First-principles data

formula; space group; method; remark; result
monoclinic Hg4AgO4F; C2/c, no. 15; DFT-r2SCAN; -; net moment 0.00 μB/formula unit
tetragonal MnAcBaO4; I4mm, no. 107; r2SCAN+U; -; net moment 4.00 μB/formula unit
rhombohedral MgNi4Mn2Si; R-3m, no. 166; DFT-PBEsol; another spin order may be lower; total spin moment 8.09 μB per formula unit
cubic Co2Sc; Fd-3m, no. 227; HSE06+D3; in its own antiferromagnetic order; total moment μ_tot 0.00 μB per formula unit
trigonal Ti7Cr2In2N8; P-3m1, no. 164; DFT-r2SCAN; -; total spin moment per formula unit 0.00 μB
monoclinic CsScS4H4; C2/m, no. 12; r2SCAN+rVV10; -; magnetic moment 0.00 μB per formula unit
orthorhombic chromium vanadate (CrVO4); Pmn2_1, no. 31; AM05; -; total spin moment 2.99 μB per formula unit
triclinic Gd2NaF7; P-1, no. 2; DFT-PBE; -; net magnetic moment 14.0 μB per formula unit
Ruddlesden-Popper Al2La2SrO7; -; DFT-HSE06; -; net moment per formula unit 0.00 μB
K2NaTiF6; Immm; r2SCAN+U; -; net magnetic moment 1.0 μB per formula unit
Pb2NiO3F; P4/nmm; optB86b-vdW; -; net magnetic moment per f.u. 0.23 μB
orthorhombic MnNiSb2O8; Cmmm, no. 65; DFT-HSE06; another spin order may be lower; magnetic moment 5.00 μB per formula unit
Ti2H3Br3; Amm2; r2SCAN+D3(BJ); another spin order may be lower; magnetic moment 0.57 μB per formula unit
ZnCr2O4; Fd-3m; HSE06+D3; in its own antiferromagnetic order; total spin moment per formula unit 0.00 μB
rhombohedral BiCO3; R3m, no. 160; rev-vdW-DF2; -; total spin moment 0.00 μB/formula unit
tetragonal Cr2La2O3S2; I4/mmm, no. 139; LAK; not the ground state; net magnetic moment 8.00 μB per formula unit
SrSc7As4S4; Pmmm; DFT-r2SCAN; -; total moment μ_tot 0.00 μB per formula unit
trigonal MgLiGeS3; P-31m, no. 162; r2SCAN+rVV10; -; total magnetic moment 0.00 μB/formula unit
tetragonal NiK2O2; I4/mmm, no. 139; DFT-r2SCAN; other calculations of this phase find no net moment; total spin moment 2.0 μB per formula unit
orthorhombic strontium metatantalate (SrTa2O6); Pnma, no. 62; DFT-HSE06; -; magnetic moment per formula unit 0.00 μB
monoclinic indium manganite (MnInO3); Cc, no. 9; r2SCAN+U; -; magnetic moment per formula unit 4.0 μB
B2 PdMn; -; PW91; -; net moment per formula unit 0.00 μB
triclinic AuV2Ge; P-1, no. 2; DFT-r2SCAN; -; net magnetic moment 0.01 μB per formula unit
orthorhombic Bi3Pd; Ccce, no. 68; DFT-r2SCAN; -; net magnetic moment 0.00 μB per formula unit